Calculated properties

At the r²SCAN+rVV10 level, melt-quenched amorphous Sn$_{13}$Se$_{87}$ (remark: a learned potential made the glass) shows a dielectric constant (electronic part) of 7.89 and an ε$_s$ of 10.9. At the r²SCAN+rVV10 level, amorphous Zn41In28Sn24W7 oxide (remark: a learned potential made the glass) shows a dielectric constant (electronic part) of 4.28 and an ε$_s$ of 16.2. At the r²SCAN+rVV10 level, melt-quenched amorphous 60.8SnO$_2$–17Ga$_2$O$_3$–22.2MgO (mol%) (remark: a learned potential made the glass) shows a dielectric constant (electronic part) of 3.89 and an ε$_s$ of 13.3. According to r²SCAN+rVV10, melt-quenched amorphous Ge$_{35}$As$_{33}$Se$_{32}$ (remark: a learned potential made the glass) has a dielectric constant (electronic part) of 12.2 and an ε$_s$ of 20.0.